a ScB$_2$/c-BN(001) stack was studied in DFT (r2SCAN), where its specific interfacial energy equals 2.99 J/m^2. Within DFT (r2SCAN), CaAuZn (No. 62) is found to have an unscreened Drude plasma frequency ħω_p of 4.99 eV, a minimum Drude plasma frequency over polarization directions of 4.40 eV, a lowest plasmon energy ħω_pl of 8.53 eV, a plasmonic quality factor −ε$_1$/ε$_2$ at 633 nm of 0.22, a solar absorptivity of the opaque material of 32 % and a T$_{vis}$ of a 10 nm film of 27 %. Within HSE06+SOC, valence-band holes in K$_2$NaBP$_2$ (No. 12) is found to have a maximum S²σ/τ at 300 K of 8.6 ×10¹⁰ W/(m K² s), a maximum S²σ/τ at 600 K of 16 ×10¹⁰ W/(m K² s) and a maximum S²σ/τ at 900 K of 22 ×10¹⁰ W/(m K² s). LaCuH$_4$ (No. 11) was studied in hybrid DFT (HSE06), where its theoretical band gap E$_g$ equals 0.00 eV. The (103) surface of Hf2Ni2AlSb (I-42d) (no spin) was studied in DFT (r2SCAN), where its E$_{surf}$ equals 2.12 J/m^2. AcCrO$_4$F (No. 12) was studied in DFT (r2SCAN), where its theoretical band gap E$_g$ equals 2.94 eV. Hf$_4$C$_2$S (No. 166) was studied in DFT (r2SCAN), where its real dielectric function ε$_1$(633 nm) equals -0.81 and its optical dielectric constant (imaginary part, 633 nm) equals 15. Zr$_2$CuSb$_3$ (No. 115) was studied in DFT (r2SCAN), where its density equals 7.63 g/cm^3, its formation energy ΔE$_{cp}$ relative to the most competing phases equals 65 meV/atom, its atomization energy per atom equals 4.35 eV atom⁻¹ and its total density of states (TDOS) at E$_F$ equals 0.45 per eV per atom. Within hybrid DFT (HSE06), Y$_2$Cu$_2$O$_5$ (No. 33) is found to have a theoretical minimum direct energy gap of 3.63 eV, a density of 5.43 g/cm^3 and a formation energy ΔE$_{cp}$ relative to the most competing phases of 3 meV/atom. Within hybrid DFT (HSE06), NiV$_2$O$_6$ (nickel(II) metavanadate) (No. 162) is found to have a theoretical minimum direct energy gap of 2.63 eV. Within DFT (r2SCAN), LiTi5N6 (C2/m) is found to have an average volume per atom of 9.3 Å³ per atom. Valence-band holes in NaSmS$_2$ (No. 166) was studied in r2SCAN+SOC, where its thermoelectric power (TEP) at 900 K with doping of 1e+18 per cubic centimetre equals 787 μV K⁻¹, its thermoelectric power (TEP) at 900 K with doping of 1e+19 per cubic centimetre equals 588 μV K⁻¹, its thermoelectric power (TEP) at 900 K with doping of 1e+20 per cubic centimetre equals 391 μV K⁻¹ and its thermoelectric power (TEP) at 900 K with doping of 1e+21 per cubic centimetre equals 203 μV K⁻¹. Y$_2$O$_2$(SO$_4$) (yttrium oxysulphate) (No. 121) was studied in DFT (r2SCAN), where its average volume per atom equals 12.7 Å³ per atom. Within DFT (r2SCAN), hcp elemental tin is found to have a density of 7.298 g/cm^3 and a mean interatomic distance between tin and its 12 nearest neighbouring atoms of 3.368 Å. In experiments on Sn (A5, I41/amd), the density is 7.3 g/cm³ (298 K). RbAmO2 (P63/mmc) was studied in DFT (r2SCAN), where its Am-6d N(E$_F$) per eV per Am atom equals 0.002, its Am-5f N(E$_F$) per eV per Am atom equals 0.45 and its O-2p N(E$_F$) per eV per O atom equals 0.045. CsIrGe (No. 129) was studied in r2SCAN+rVV10, where its E$_f$ equals -0.32 eV atom⁻¹. H$_{i}$ in AgZn$_2$GaO$_4$ (No. 121) was studied in r2SCAN with HSE06 band edges, where its (+1/0) defect level above the top of the valence band equals 1.62 eV and its (+1/0) defect level below the bottom of the conduction band equals 0.03 eV. Sr$_3$Cu$_2$Tc$_3$O$_{10}$ (No. 1) was studied in r2SCAN+U, where its average volume per atom equals 12.3 Å³ per atom. Within r2SCAN+rVV10, CsRbY$_2$S$_4$ (No. 187) is found to have an E above hull of 0.0 meV/atom, an atomization energy per atom of 5.01 eV atom⁻¹ and a density of 3.92 g/cm^3. Within DFT (r2SCAN), TaNb$_2$Zn (No. 99) is found to have a Fermi-level density of states g(E$_F$) in the presence of SOC of 0.83 per eV per atom and a SOC-corrected cohesive energy of 5.45 eV atom⁻¹. The (210) facet of Y$_3$Ag (No. 62) was studied in DFT (r2SCAN), where its E$_{surf}$ equals 1.16 J/m^2. Within DFT (PBEsol), NbCo$_4$Pt (No. 216) (+3% biaxial strain in (001), no Poisson relaxation) is found to have an average distance from each atom to its closest neighbor of 2.490 Å, a min. Co–1NN distance of 2.358 Å and a longest Co–neighbour distance in the first coordination sphere of 2.418 Å. CdGeS$_2$ (No. 123) (in the MgGeS$_2$ lattice) was studied in DFT (PBEsol), where its elastic stiffness constant C$_{33}$ equals 222.4 GPa, its elastic stiffness constant C$_{44}$ equals 29.32 GPa, its ν$_H$ equals 0.307, its v$_L$ (polycrystal) equals 5.352 km/s, its v$_t$ (polycrystal) equals 2.824 km/s and its θ$_D$^el equals 357.2 K. The (001) facet of PtCu$_5$Zn$_6$ (No. 71) (17.2-Å-thick slab) was studied in DFT (r2SCAN), where its work function φ equals 4.69 eV.